First-principles data

Compound  Space group  Method  Result
La6Si2Bi  Immm  DFT (r2SCAN)  cell volume V (36 atoms) 1130 Å³
Ca$_5$Cd$_3$O$_8$  R$\bar{3}$m, no. 166  r2SCAN+rVV10  conventional cell volume (hexagonal axes) 638.4 Å³; number of formula units Z 3
ordered Zr$_{0.75}$Ti$_{0.25}$N  Pm$\bar{3}$m, no. 221  PET-OMat-S (machine-learned potential)  unit cell volume (8 atoms) 92.89 Å³
Ir$_3$Pt$_2$P$_2$  C2/c, no. 15  r2SCAN+rVV10  conventional cell volume (28 atoms) 405.7 Å³